Calculated properties

Formula, Space group, experiment, Functional, Result
Hg2Mn3O8, "C2/m, monoclinic", -, r2SCAN+U, shear modulus of elasticity 38 GPa; modulus of elasticity in tension 104 GPa
CaPb3, Pm-3m, -, r2SCAN, shear modulus of elasticity 19.2 GPa; modulus of elasticity in tension 50.0 GPa; ν 0.30; ρ_calc 9.26 g/cm3; bulk modulus −V(∂P/∂V) 42.5 GPa; A^U 0.10
Y2Cr2Si2C, C2/m, -, r2SCAN, shear modulus of elasticity 77.7 GPa; modulus of elasticity in tension 187 GPa; ν 0.20; ρ_calc 4.97 g/cm3; bulk modulus −V(∂P/∂V) 105 GPa; A^U 0.34
Ba3P14, "P21/c, monoclinic", -, r2SCAN, shear modulus of elasticity 13.2 GPa; modulus of elasticity in tension 33.3 GPa; ν 0.26; ρ_calc 3.18 g/cm3; bulk modulus −V(∂P/∂V) 22.3 GPa; A^U 0.59
CsBa(CO3)F, P-6m2, -, r2SCAN, shear modulus of elasticity 16.9 GPa; modulus of elasticity in tension 44.5 GPa; ν 0.32; ρ_calc 4.18 g/cm3; bulk modulus −V(∂P/∂V) 41.1 GPa; A^U 0.68
TiPTe, "Immm, orthorhombic", -, r2SCAN, shear modulus of elasticity 54.2 GPa; modulus of elasticity in tension 131 GPa; ν 0.21; ρ_calc 5.65 g/cm3; bulk modulus −V(∂P/∂V) 72.4 GPa; A^U 0.67
NaCl-type InTe, -, "bulk modulus 69.7 GPa (6-coordinate); InTe (tetragonal, I4/mcm): density 6.29 g/cm³", r2SCAN+rVV10, shear modulus of elasticity 15.6 GPa; modulus of elasticity in tension 42.3 GPa; ν 0.36; ρ_calc 6.79 g/cm3; bulk modulus −V(∂P/∂V) 49.5 GPa; A^U 0.28
Mg3MoO6, "R-3, rhombohedral", -, r2SCAN+U, shear modulus of elasticity 72 GPa; modulus of elasticity in tension 185 GPa
Ag3GeP7, P21/m, -, r2SCAN, shear modulus of elasticity 37.2 GPa; modulus of elasticity in tension 95.8 GPa; ν 0.29; ρ_calc 4.82 g/cm3; bulk modulus −V(∂P/∂V) 75.6 GPa; A^U 1.2
MgPd5Au2, "I4/mmm, tetragonal", -, r2SCAN, shear modulus of elasticity 52.0 GPa; modulus of elasticity in tension 141 GPa; ν 0.35; ρ_calc 12.6 g/cm3; bulk modulus −V(∂P/∂V) 160 GPa; A^U 0.98
BaNiZn2, "Cmcm, orthorhombic", -, r2SCAN, shear modulus of elasticity 24.6 GPa; modulus of elasticity in tension 63.5 GPa; ν 0.29; ρ_calc 6.30 g/cm3; bulk modulus −V(∂P/∂V) 49.3 GPa; A^U 0.51
YVW2O8, "P2/c, monoclinic", -, r2SCAN+U, shear modulus of elasticity 65.7 GPa; modulus of elasticity in tension 175 GPa; ν 0.33; ρ_calc 7.40 g/cm3; bulk modulus −V(∂P/∂V) 174 GPa; A^U 1.0